Computed values

Calculations on La2MgAu3Al4 (space group P-4m2) with r2SCAN yield a states at the Fermi level of 0.47 per eV per atom.